{"compound": "O0.6667Sn0.3333 glass", "system": "C-for-O substitution (C_O)", "method": "DFT-HSE06", "remark": "this method missed its lab check; a learned potential made the glass; only 2 of 6 sites gave a value", "site-to-site standard deviation of the vertical transition level (-1 → 0) relative to the valence band maximum [eV]": 0.12}
{"compound": "O0.6667Hf0.1667Si0.1667 glass", "system": "Ti-for-Hf substitution (Ti_Hf)", "method": "DFT-HSE06", "remark": "this method missed its lab check; a learned potential made the glass; only 3 of 6 sites gave a value; often inside a band", "site-to-site standard deviation of the vertical transition level (-1 → -2) relative to the valence band maximum [eV]": 0.12}
{"compound": "O0.6Ga0.4 glass", "system": "Mg-for-Ga substitution (Mg_Ga)", "method": "DFT-HSE06", "remark": "this method missed its lab check; a learned potential made the glass", "site-to-site standard deviation of the vertical transition level (0 → -1) relative to the valence band maximum [eV]": 0.24}
{"compound": "O0.4545Hf0.1818Si0.1818N0.1818 glass", "system": "interstitial O (O_i)", "method": "DFT-HSE06", "remark": "this method missed its lab check in oxides; a learned potential made the glass", "site-to-site standard deviation of the vertical transition level (+1 → 0) relative to the valence band maximum [eV]": 0.63, "site-to-site standard deviation of the vertical transition level (-1 → -2) relative to the valence band maximum [eV]": 0.29}
{"compound": "amorphous In2O3", "system": "V on In's site", "method": "DFT-HSE06", "remark": "this method missed its lab check; a learned potential made the glass", "site-to-site standard deviation of the vertical transition level (+1 → +2) relative to the valence band maximum [eV]": 0.29, "site-to-site standard deviation of the vertical transition level (0 → +1) relative to the valence band maximum [eV]": 0.31}
{"compound": "O0.7143Ta0.2857 glass", "system": "interstitial Ni (Ni_i)", "method": "DFT-HSE06", "remark": "this method missed its lab check; a learned potential made the glass; only 2 of 6 sites gave a value", "site-to-site standard deviation of the vertical transition level (+2 → +3) relative to the valence band maximum [eV]": 0.28}
{"compound": "O0.625Al0.25Hf0.125 glass", "system": "vanadium-for-Hf substitution", "method": "DFT-HSE06", "remark": "this method missed its lab check; a learned potential made the glass; often inside a band", "site-to-site standard deviation of the vertical transition level (-1 → -2) relative to the valence band maximum [eV]": 0.20}
{"compound": "amorphous GeO2", "system": "N on O's site", "method": "DFT-HSE06", "remark": "this method missed its lab check; a learned potential made the glass; only 2 of 6 sites gave a value", "site-to-site standard deviation of the vertical transition level (+1 → 0) relative to the valence band maximum [eV]": 0.23}
{"compound": "O0.5714In0.1429Ga0.1429Zn0.1429 glass", "system": "Tl-for-In substitution (Tl_In)", "method": "DFT-HSE06", "remark": "this method missed its lab check; a learned potential made the glass; often inside a band", "site-to-site standard deviation of the vertical transition level (-1 → -2) relative to the valence band maximum [eV]": 0.33}
{"compound": "amorphous La2O3", "system": "N on O's site", "method": "DFT-HSE06", "remark": "this method missed its lab check; a learned potential made the glass", "site-to-site standard deviation of the vertical transition level (0 → +1) relative to the valence band maximum [eV]": 0.22, "site-to-site standard deviation of the vertical transition level (0 → -1) relative to the valence band maximum [eV]": 0.31, "site-to-site standard deviation of the vertical transition level (-1 → 0) relative to the valence band maximum [eV]": 0.25}
{"compound": "O0.6364La0.1818Hf0.1818 glass", "system": "S-for-O substitution (S_O)", "method": "DFT-HSE06", "remark": "this method missed its lab check; a learned potential made the glass; only 2 of 6 sites gave a value", "site-to-site standard deviation of the vertical transition level (+2 → +1) relative to the valence band maximum [eV]": 0.18}